Simulation summary

We ran r2SCAN meta-GGA on a (11-20) slab of SnZnRu2 in P6_3/mmc (remark: on (11−20), O next to Sn and Zn, H to Ru) and found that its r2SCAN energy of H2O fragments coadsorbed on neighboring sites is -0.97 eV.